{"formula": "MgCoB₄", "sg": "Pbam", "xc": "r²SCAN", "real part of the dielectric constant at a wavelength of 633 nm": 12, "imaginary part of the dielectric function at 633 nm": 15}
{"formula": "TaBSe", "sg": "R3̄m", "xc": "r2SCAN+rVV10", "real part of the dielectric constant at a wavelength of 633 nm": 8.5, "imaginary part of the dielectric function at 633 nm": 12}
{"formula": "YFe₂Si₂", "sg": "I4/mmm", "xc": "r²SCAN", "real part of the dielectric constant at a wavelength of 633 nm": 1.3, "imaginary part of the dielectric function at 633 nm": 16}
{"formula": "Pd₅Cu₂Zn₂", "sg": "Cm", "xc": "r²SCAN", "real part of the dielectric constant at a wavelength of 633 nm": -9.3, "imaginary part of the dielectric function at 633 nm": 18}
{"formula": "CsHgPo", "sg": "Immm", "xc": "r2SCAN+rVV10", "real part of the dielectric constant at a wavelength of 633 nm": 6.7, "imaginary part of the dielectric function at 633 nm": 6.5}
{"formula": "Ti₈Pd₃Ag", "sg": "P4/mmm", "xc": "r²SCAN", "real part of the dielectric constant at a wavelength of 633 nm": -5.9, "imaginary part of the dielectric function at 633 nm": 27}
{"formula": "Zr5CN4", "sg": "R-3m", "xc": "r²SCAN", "real part of the dielectric constant at a wavelength of 633 nm": -9.2, "imaginary part of the dielectric function at 633 nm": 1.6}
{"formula": "Ca₂RhIn₈", "sg": "P4/mmm", "xc": "r²SCAN", "real part of the dielectric constant at a wavelength of 633 nm": -21, "imaginary part of the dielectric function at 633 nm": 25}
{"formula": "CaZr₄Ir₅", "sg": "P4/mmm", "xc": "r²SCAN", "real part of the dielectric constant at a wavelength of 633 nm": -2.6, "imaginary part of the dielectric function at 633 nm": 12}
{"formula": "HfCo4Ni", "sg": "F-43m", "xc": "r²SCAN", "real part of the dielectric constant at a wavelength of 633 nm": -2.1, "imaginary part of the dielectric function at 633 nm": 24}
{"formula": "NiBiAs", "sg": "Pmn2₁", "xc": "r²SCAN", "real part of the dielectric constant at a wavelength of 633 nm": -6.2, "imaginary part of the dielectric function at 633 nm": 31}
{"formula": "Pd₃Cu₂Ga₄", "sg": "C2/m", "xc": "r²SCAN", "real part of the dielectric constant at a wavelength of 633 nm": -11, "imaginary part of the dielectric function at 633 nm": 13}
{"formula": "Sc₃Al₄", "sg": "Immm", "xc": "r²SCAN", "real part of the dielectric constant at a wavelength of 633 nm": 0.88, "imaginary part of the dielectric function at 633 nm": 19}
{"formula": "SrPt₄Sn", "sg": "F4̄3m", "xc": "r²SCAN", "real part of the dielectric constant at a wavelength of 633 nm": 4.0, "imaginary part of the dielectric function at 633 nm": 28}
{"formula": "Mg2Ni5GeB2", "sg": "P4/mbm", "xc": "r²SCAN", "real part of the dielectric constant at a wavelength of 633 nm": -2.8, "imaginary part of the dielectric function at 633 nm": 16}
{"formula": "Pd₅Cu₂Bi", "sg": "I4/mmm", "xc": "r²SCAN", "real part of the dielectric constant at a wavelength of 633 nm": -7.7, "imaginary part of the dielectric function at 633 nm": 25}